Calculated properties

Crystal, Space group, System, observed, Method, Result
GaSc₃C, "Pm-3m, #221", -, -, r2SCAN, shear modulus μ 93.6 GPa; modulus of elasticity 218 GPa; Poisson ratio (ν) 0.16; calculated density 4.04 g/cm3; bulk modulus 108 GPa; universal anisotropic index 0.05
V₄InTe₈, "C2/m, #12", "double counting: fixed, bands: r2scan, kelvin: 600", -, r2SCAN+DMFT at 600 K with a fixed double counting, magnetic-ion share of the DMFT DOS at the gap edge where that share is smaller (0 if gapless or if a wide band sets the gap) 0.00 %
ScNa₃K₃Br₈, "R-3m, #166", -, -, r2SCAN+rVV10 shifted to the HSE06 gap, ordinary-ray index of refraction at a wavelength of 589 nm 1.68; nc(589 nm) 1.70
Ag₃Pd₂Mg₄, "P-3m1, #164", "Cd-for-Mg substitution (next to 7 Ag, 4 Mg and 3 Pd), 1 out of 16", -, HSE06, energy of substitution 0.29 eV
Tl2CdUBr8, P2/m, -, -, HSE06, calculated energy band gap 2.73 eV
CsK₂HoP₂O₈, "P-3m1, #164", -, -, r2SCAN, root-mean-square displacement of Cs along one axis at 298 K 0.127 Å; root-mean-square displacement of K along one axis at 298 K 0.130 Å; root-mean-square displacement of Ho along one axis at 298 K 0.077 Å; root-mean-square displacement of P along one axis at 298 K 0.077 Å; root-mean-square displacement of O along one axis at 298 K 0.131 Å
monoclinic CaGe₂O₅, -, at 12 gigapascals, CaGe2O5 (phase not stated) at ambient pressure: density = 4.86 g/cm³, r2SCAN, lattice parameter along the a axis 6.317 Å; unit cell dimension b 8.656 Å; lattice parameter c 6.693 Å; calculated density 5.184 g/cm3; average nearest-neighbor distance ⟨dNN⟩ 1.815 Å; distance from calcium to the closest atom in its first coordination shell 2.262 Å
RhNi₂V, "Pmmn, #59", -, -, r2SCAN, magnitude of the Ni quadrupole coupling constant 1.42 MHz; highest-frequency Ni NQR line 0.725 MHz; electric field gradient Vzz at Rh 6.94 ×10²¹ V/m²; ηQ(Rh) 0.55